Computed values

When rhombohedral zinc metagermanate (0001) on top of cubic lead selenide (111) is calculated with r2SCAN+rVV10 with HSE06 band edges, the valence band offset ΔE<sub>v</sub> (positive if lower in the substrate) is -3.51 eV. We ran PET-OMat-S (machine-learned potential) on a Pd<sub>5</sub>Te(010) slab (space group C2/m) (7.9-Å-thick slab) and found that its E<sub>surf</sub> is 1.31 J/m^2. We ran r2SCAN+U on a Ca<sub>2</sub>MnTaO<sub>6</sub>(12-1) slab (space group P2<sub>1</sub>/m) (terminated by half a plane of O over half a plane of O and 2 O) and found that its E<sub>surf</sub> is 1.09 J/m^2. We ran HSE06 on MoCu<sub>2</sub>Au<sub>2</sub> (space group P-3m1) and found that its heat of formation is 0.20 eV per atom. We ran r2SCAN on Pd<sub>9</sub>Te<sub>4</sub> (space group P2<sub>1</sub>/c) and found that its L* value is 78, its a* coordinate in CIELAB color space is 2, its CIELAB b* (+ yellow, − blue) is 7 and its CIELAB chroma C* is 7. When Y4Co4Ga (space group C2/m) is calculated with r2SCAN, the main component V<sub>zz</sub> of the EFG tensor at Ga is 7.54 ×10²¹ V/m², the Ga-site field-gradient asymmetry parameter is 0.87, the magnitude of the Ga quadrupole coupling constant is 31.2 MHz and the highest-frequency Ga NQR line is 17.4 MHz. We ran HSE06 on Ca<sub>2</sub>Mn<sub>3</sub>O<sub>8</sub> (space group C2/m) and found that its computed energy gap is 3.49 eV. We ran r2SCAN+U on Mg5VO6 (space group C2/m) and found that its electron effective mass m<sub>e</sub>* at 34° from c is 0.38 m0, its m<sub>e</sub>* (34° from a*) is 0.38 m0 and its m<sub>e</sub>*[010] is 0.38 m0. We ran r2SCAN and r2SCAN+rVV10 on Cu<sub>2</sub>WTe<sub>4</sub> (space group I-42m) (remark: signs depend on the cell's orientation) and found that its electronic contribution to the Pockels coefficient r<sub>41</sub> is -5.07 pm/V and its electronic contribution to the Pockels coefficient r<sub>63</sub> is -4.33 pm/V. We ran r2SCAN and r2SCAN+rVV10 on Y<sub>2</sub>Ag<sub>2</sub>Te<sub>3</sub>S (space group Cm) and found that its largest component of the Pockels tensor is 6.22 pm/V, its (n³r)_max is 169 pm/V and its largest n³r divided by the dielectric constant along the field is 9.49 pm/V. When HfTa<sub>2</sub>Cr<sub>8</sub>Al (space group P3m1) is calculated with r2SCAN, the L* value is 82, the a* coordinate in CIELAB color space is 0.00, the CIELAB b* (+ yellow, − blue) is 0.00 and the CIELAB chroma C* is 0.00. We ran r2SCAN on a Mg<sub>3</sub>N<sub>2</sub>(10-11) slab (space group R-3c) (terminated by Mg over N, Mg and N) and found that its vertical relaxation of surface magnesium (negative towards the centre of the slab) is -0.18 Å.